formula & space group & method & remark & result \\
\hline
CsCl-type cesium bromide & - & r2SCAN+rVV10 & - & unit cell volume 77.73 Å³; number of atoms in the cell 2; volume per atom 38.86 Å³ \\
NiZn2Al & Pm & r2SCAN meta-GGA & - & unit cell volume 1058 Å³; number of atoms in the cell 80 \\
Ca2CrO4 & I4/mmm & DFT (PBEsol) & - & unit cell volume 160.0 Å³; number of atoms in the cell 14; volume per atom 11.43 Å³ \\
Cs2Ba2SbP & #35 & r2SCAN+rVV10 & - & unit cell volume 1119 Å³; number of formula units Z 4; volume per atom 46.61 Å³ \\
marcasite-type RuSb2 & Pnnm & PET-MAD-S 1.6+D3(BJ) (machine-learned potential) & - & unit cell volume (Z = 2) 127.1 Å³ \\
MgZn3S3Se & #156 & PET-MAD-S 1.6+D3(BJ) (machine-learned potential) & - & unit cell volume (8 atoms) 166.3 Å³ \\
Ba2AgSb & #160 & DFT (PBEsol) & - & unit cell volume (hexagonal axes) 500.2 Å³; number of formula units Z 3 \\
RbPd4Sb12 & #204 & r2SCAN meta-GGA & - & unit cell volume 882.3 Å³; number of atoms in the cell 34 \\
Li3Be2GeSi & R3m & r2SCAN meta-GGA & - & unit cell volume (hexagonal axes, Z = 3) 286.0 Å³; volume per atom 13.62 Å³ \\
CaLaCu2Si4 & Amm2 & r2SCAN+rVV10 & - & unit cell volume 287.9 Å³; number of atoms in the cell 16 \\
Zn2HgS2Te & #8 & WC & - & unit cell volume (12 atoms) 281.4 Å³ \\
Cu3Co & #221 & PET-OMat-S (machine-learned potential) & - & unit cell volume (Z = 1) 46.53 Å³ \\
Ca5MgTe5S & #8 & PET-MAD-S 1.6+D3(BJ) (machine-learned potential) & - & unit cell volume (24 atoms) 702.3 Å³ \\
Sc3Ni3Ga & Cmcm & r2SCAN meta-GGA & - & unit cell volume 448.6 Å³; number of atoms in the cell 28 \\
BaMn2Sb2 & I4/mmm & revPBE & - & unit cell volume 281.5 Å³; number of formula units Z 2; volume per atom 28.15 Å³ \\
YMoN3 & #40 & HSE06 hybrid DFT & - & unit cell volume (20 atoms) 289.3 Å³; volume per atom 14.47 Å³ \\
TaAlRu2 & P4/mmm & MACE-MPA-0 (machine-learned potential) & - & unit cell volume (Z = 1) 59.36 Å³; volume per atom 14.84 Å³ \\
Cu3AgBr4 & P-43m & PET-OMAD-S+D3(BJ) (machine-learned potential) & - & unit cell volume (8 atoms) 180.7 Å³; volume per atom 22.59 Å³ \\
BeHfO3 & R-3c & HSE06 hybrid DFT & - & unit cell volume (hexagonal axes, Z = 6) 313.8 Å³; volume per atom 10.46 Å³ \\
barium peroxide & #65 & MACE-MPA-0 (machine-learned potential) & doubtful: it relaxed to a cell whose proportions differ from the given one's by over 8% & unit cell volume (6 atoms) 115.6 Å³ \\
Na2SrPbBr6 & #146 & DFT-LDA & - & unit cell volume (hexagonal axes) 925.9 Å³; number of formula units Z 3 \\
CoNi7 & P21/m & r2SCAN meta-GGA & - & unit cell volume 509.3 Å³; number of atoms in the cell 48 \\
Al6P2AsSb3 & P3m1 & r2SCAN meta-GGA & - & unit cell volume 302.5 Å³; number of atoms in the cell 12; volume per atom 25.21 Å³ \\
TiTa5C4 & C2/m & r2SCAN meta-GGA & - & unit cell volume (Z = 2) 252.8 Å³ \\